First-principles data

- hexagonal Sc3SeS2 (P6_3/mmc, #194): DFT (PBEsol) net moment per formula unit 0.00 μB
- tetragonal ZrTiRu2Ir2Al2 (P-4m2, #115): hybrid DFT (HSE06) total spin moment per formula unit 0.00 μB
- monoclinic CaMgF4 (C2/c, #15): DFT (r2SCAN) magnetic moment 0.00 μB/formula unit
- orthorhombic Ca2MoO4 (Pbam, #55): hybrid DFT (HSE06) (remark: the magnetic order is undecided) net moment 2.00 μB/formula unit
- orthorhombic Ti4CN (Imma, #74): r²SCAN+rVV10 (remark: the magnetic order is undecided) total magnetic moment 0.47 μB per formula unit
- Ba2ZnS3 (Pnma): DFT (r2SCAN) magnetic moment 0.00 μB per formula unit
- hexagonal Ta3NbN4 (P-6m2, #187): DFT (r2SCAN) total spin moment per formula unit 0.00 μB
- monoclinic Cs2Au2Hg (Cm, #8): optB86b-vdW total magnetic moment 0.00 μB per formula unit
- tetragonal Ca2HgZnTe4 (I-42m, #121): DFT (r2SCAN) magnetic moment per formula unit 0.00 μB
- monoclinic Tl3CuO2 (C2/c, #15): DFT (r2SCAN) net moment per formula unit 0.00 μB
- trigonal KLiMnBr6 (P312, #149): r²SCAN+U+rVV10 magnetic moment 3.00 μB per formula unit
- triclinic Al2Nb3SeI13 (P1, #1): r²SCAN+rVV10 net moment per formula unit 0.00 μB
- NbFeSi (Pnma): DFT (r2SCAN) net magnetic moment 0.00 μB/formula unit
- KY(SeO3)2 (Pnma): DFT (r2SCAN) total magnetic moment 0.00 μB per formula unit
- tetragonal Mn4Pt3Ni (P4/mmm, #123): AM05 (remark: other calculations of this phase find no net moment) magnetic moment per formula unit 17.57 μB
- hexagonal SrHgSn (P6_3mc, #186): r²SCANh total spin moment per formula unit 0.00 μB
- Ti3Nb2Mn6Al (P-3m1): DFT (r2SCAN) magnetic moment per formula unit 0.00 μB
- orthorhombic Lu2O2S (Pnma, #62): DFT (r2SCAN) magnetic moment 0.00 μB per formula unit
- L21 Fe2NbAl: DFT (r2SCAN) total magnetic moment 0.00 μB per formula unit
- orthorhombic KMnCl3 (Pnma, #62): r²SCAN+U total magnetic moment 0.00 μB per formula unit
- hexagonal TiV2B6 (P6/mmm, #191): DFT (PBE) total magnetic moment 0.00 μB/formula unit
- rutile VO2: DFT-LDA total magnetic moment per formula unit 0.99 μ_B
- Ba18Sr35CdO54 (P1): DFT (r2SCAN) total spin moment 0.00 μB/formula unit
- ZrMnFe3P2 (Pmn21): DFT (r2SCAN) net magnetic moment 0.00 μB per formula unit